Calculated properties

* MgCd4S5 (No. 82): a fit to the RPA's screening (on r2SCAN's bands) inverse screening length μ 1.22 Å⁻¹
* zinc aluminate spinel: a fit to the RPA's screening (on r2SCAN's bands) inverse screening length μ 1.49 Å⁻¹
* AlRhO3 (No. 148): a fit to the RPA's screening (on r2SCAN's bands) inverse screening length μ 1.48 Å⁻¹
* cristobalite-type boron phosphate (No. 82): a fit to the RPA's screening (on r2SCAN's bands) inverse screening length μ 1.47 Å⁻¹